First-principles data

formula  space group  functional  result
1T-SnSe₂  -  vdW-DF  unit cell volume 91.08 Å³; number of formula units Z 1
orthorhombic AgKF₂  Pmma  r2SCAN  volume of the unit cell (Z = 2) 130.3 Å³
hexagonal HfLuN  P-6m2  PBEsol  unit cell volume 97.26 Å³; number of atoms in the cell 6
tetragonal Sc₃CaCO₃  P4/mmm  r2SCAN  conventional cell volume (8 atoms) 96.80 Å³; volume per atom 12.10 Å³